DFT results

SrVO$_{6}$P (No. 14) | r2SCAN | vibrational free energy F$_{vib}$ at T = 50 K: 84 meV atom⁻¹ | vibrational free energy F$_{vib}$ at T = 100 K: 82 meV atom⁻¹ | vibrational free energy F$_{vib}$ at T = 200 K: 74 meV atom⁻¹ | vibrational free energy F$_{vib}$ at T = 298 K: 59 meV atom⁻¹ | vibrational free energy F$_{vib}$ at T = 600 K: -20 meV atom⁻¹ | vibrational free energy F$_{vib}$ at T = 1000 K: -177 meV atom⁻¹
intermetallic Ni$_{2}$AgGa (No. 123) | r2SCAN | formation enthalpy: -0.05 eV/atom
Lu$_{3}$BC$_{3}$ (No. 63) | r2SCAN + spin-orbit coupling (remark: The undoped crystal's own electrons and holes change the coefficient by 10 μV/K or more up to 10²¹ per cm³ at 300 K, up to 10²¹ at 600 K and up to 10²¹ at 900 K, and the second set's often at heavier doping and lower temperature too. Those values, of which some even have their sign reversed, hang on the overlap, and on giving electrons and holes the same relaxation time. r2SCAN can close a real gap) | ratio of a-axis electrical conductivity to relaxation time at 300 K without doping: 87 ×10¹⁸ per Ω m s | ratio of a-axis electrical conductivity to relaxation time at 600 K without doping: 88 ×10¹⁸ per Ω m s | ratio of a-axis electrical conductivity to relaxation time at 900 K without doping: 90 ×10¹⁸ per Ω m s | σ$_{b}$/τ (undoped, 300 K): 84 ×10¹⁸ per Ω m s | σ$_{b}$/τ (undoped, 600 K): 86 ×10¹⁸ per Ω m s | σ$_{b}$/τ (undoped, 900 K): 89 ×10¹⁸ per Ω m s
InSe(0001) (P6$_{3}$/mmc)/Dy$_{2}$O$_{2}$Te(102) (I4/mmm) heterojunction | r2SCAN+rVV10 with HSE06 band edges (remark: 4f levels left out) | barrier height for holes going from InSe to Dy$_{2}$O$_{2}$Te: -1.31 eV | barrier height for electrons going from Dy$_{2}$O$_{2}$Te to InSe: -1.86 eV
SrRuO3 (P21/m), (001) surface, ending in O over RuO | r2SCAN | displacement of surface oxygen atoms away from the middle of the slab: -0.06 Å
amorphous indium-gallium-zinc-oxygen (14.3 at.% In, 14.3 at.% Ga, 14.3 at.% Zn and 57.1 at.% O), nitrogen incorporated on the oxygen site (N$_\text{O}$), mean over sites | HSE06 (remark: this method failed its lab check; a learned potential made the glass) | effective Hubbard correlation energy U of the defect in the 0 charge state: -0.11 eV
ordered BeSnAs$_{1.5}$P$_{0.5}$ (No. 5), phosphorus vacancy defect (Vac$_\text{P}$) | DD-RSH-CAM | (+/0) charge transition level above the VBM: 0.55 eV | donor ionization energy (+/0): 0.83 eV | acceptor ionization energy (0/-): 0.87 eV | (0/-) charge transition level below the CBM: 0.51 eV
PbSnO3/LaScO3 on KNbO3(001) | a dielectric-dependent hybrid + spin-orbit coupling (remark: this method failed a lab check: barrier for electrons) | barrier height for electrons going from PbSnO$_{3}$ to LaScO$_{3}$: 2.638 eV
BaFeS$_{2}$O$_{8}$ (No. 2) | r2SCAN+U shifted to the HSE06 gap | direct absorption edge (α = 1 μm⁻¹): 4.84 eV | computed energy difference ΔE (absorption onset minus band gap): 0.63 eV | direct absorption edge (α = 10 μm⁻¹): 6.58 eV | direct absorption coefficient at 589 nm: 0.00 per μm | η$_{max}$ of an ideal 0.5 μm thick solar cell (direct transitions only): 0.0 %
Sn$_{2}$AgSeS$_{3}$ (No. 166) | r2SCAN+rVV10 | absolute value of eQV_zz/h at the sulfur nucleus: 5.89 MHz | highest nuclear quadrupole resonance frequency of sulfur: 3.37 MHz
Hf$_{2}$ZrSe (hafnium zirconium selenide) (No. 63) | r2SCAN | Bader partial charge averaged over Hf sites: 0.36 e | Bader partial charge averaged over Zr sites: 0.92 e | Bader partial charge averaged over Se sites: -1.64 e
RbBiF$_{6}$ (rubidium bismuth fluoride) (No. 148) | r2SCAN shifted to the HSE06 gap | RI at 589 nm (polarization ⊥ c): 1.53 | refractive index n in the crystallographic c direction at λ = 589 nm: 1.55
L21 Pd$_{2}$MnSb | WC (remark: doubtful: it includes the strain energy of another functional's geometry) | formation enthalpy: -0.30 eV/atom
C14H9ClN2O2 (P21) | r2SCAN+rVV10 | Pugh's ratio B/G: 2.74 | v$_{l}$: 3.31 km s⁻¹ | transverse sound velocity: 1.64 km s⁻¹ | mean sound speed: 1.84 km s⁻¹ | characteristic Debye temperature Θ: 252 K | theoretical minimum κ$_{L}$: 0.78 W/m-K
GdO$_{4}$N (No. 113) | HSE06 | magnetic moment per atom: 0.00 μB/atom
Ba3OSeS (P21/m, monoclinic) | r2SCAN+rVV10 | V$_{zz}$(S): 1.34 ×10²¹ V/m² | S quadrupolar asymmetry parameter η$_{Q}$: 0.39 | absolute value of eQV_zz/h at the sulfur nucleus: 2.25 MHz | highest nuclear quadrupole resonance frequency of sulfur: 1.15 MHz